* strontium metasilicate (SrSiO₃) [No. 33]: r2SCAN meta-GGA elastic constant (C44) 5.5 GPa, elastic constant (C55) 34.6 GPa, elastic constant (C66) 31.2 GPa
* EuAg₂ [No. 74]: r2SCAN meta-GGA elastic constant (C44) 18.9 GPa, elastic constant (C55) 23.9 GPa, elastic constant (C66) 16.8 GPa
* ScAm₆O₁₂ [No. 148]: r2SCAN meta-GGA elastic constant (C11) 240 GPa, elastic constant (C12) 121 GPa, elastic constant (C13) 111 GPa, elastic constant (C33) 265 GPa, elastic constant (C44) 64.7 GPa, elastic constant (C14) -2.8 GPa
* Ru₅RhAl₆ [No. 65]: r2SCAN meta-GGA elastic constant (C11) 387 GPa, elastic constant (C12) 125 GPa, elastic constant (C13) 150 GPa, elastic constant (C22) 388 GPa, elastic constant (C23) 149 GPa, elastic constant (C33) 362 GPa
* Hg₂CdTeSe₂ [No. 36]: r²SCAN+rVV10 elastic constant (C11) 66.7 GPa, elastic constant (C12) 42.4 GPa, elastic constant (C13) 35.2 GPa, elastic constant (C22) 65.6 GPa, elastic constant (C23) 36.0 GPa, elastic constant (C33) 78.9 GPa
* Ca₃Cu₄Zn₄ [No. 217]: r2SCAN meta-GGA elastic constant (C11) 110 GPa, elastic constant (C12) 45.6 GPa, elastic constant (C44) 25.0 GPa
* V₅W₂Cr [No. 139]: r2SCAN meta-GGA elastic constant (C11) 328 GPa, elastic constant (C12) 145 GPa, elastic constant (C13) 143 GPa, elastic constant (C33) 346 GPa, elastic constant (C44) 48.0 GPa, elastic constant (C66) 50.7 GPa
* Zr₅AlSb₃ [No. 193]: r2SCAN meta-GGA elastic constant (C11) 220 GPa, elastic constant (C12) 73.3 GPa, elastic constant (C13) 57.0 GPa, elastic constant (C33) 244 GPa, elastic constant (C44) 60.9 GPa
* Ag₂HgSnTeS₃ [No. 8]: r²SCAN+rVV10 elastic constant (C46) -0.5 GPa
* VMnP₂ [No. 26]: r2SCAN meta-GGA elastic constant (C11) 149 GPa, elastic constant (C12) 25.2 GPa, elastic constant (C13) 10.9 GPa, elastic constant (C22) 188 GPa, elastic constant (C23) 61.1 GPa, elastic constant (C33) 145 GPa
* Ho2CuGe4O12 [P-1]: r2SCAN meta-GGA elastic constant (C45) -12.0 GPa, elastic constant (C46) 3.6 GPa, elastic constant (C56) -1.3 GPa
* CaNiRuB2 [I-4m2]: r2SCAN meta-GGA elastic constant (C11) 265 GPa, elastic constant (C12) 100 GPa, elastic constant (C13) 27.6 GPa, elastic constant (C33) 129 GPa, elastic constant (C44) 45.4 GPa, elastic constant (C66) 135 GPa
* La₄Pd₃Pt [No. 25]: r2SCAN meta-GGA elastic constant (C11) 101 GPa, elastic constant (C12) 61.6 GPa, elastic constant (C13) 58.1 GPa, elastic constant (C22) 96.3 GPa, elastic constant (C23) 72.0 GPa, elastic constant (C33) 93.0 GPa
* SrLa₂Co [No. 166]: r2SCAN meta-GGA elastic constant (C11) 41.7 GPa, elastic constant (C12) 26.5 GPa, elastic constant (C13) 10.0 GPa, elastic constant (C33) 29.8 GPa, elastic constant (C44) 5.3 GPa, elastic constant (C14) 2.4 GPa
* Hf₄CoNi [No. 97]: r2SCAN meta-GGA elastic constant (C11) 187 GPa, elastic constant (C12) 165 GPa, elastic constant (C13) 85.5 GPa, elastic constant (C33) 153 GPa, elastic constant (C44) 39.6 GPa, elastic constant (C66) 38.9 GPa
* cesium sulfide (Cs₂S) [No. 194]: r²SCAN+rVV10 elastic constant (C11) 38.7 GPa, elastic constant (C12) 27.6 GPa, elastic constant (C13) 8.7 GPa, elastic constant (C33) 30.0 GPa, elastic constant (C44) 12.0 GPa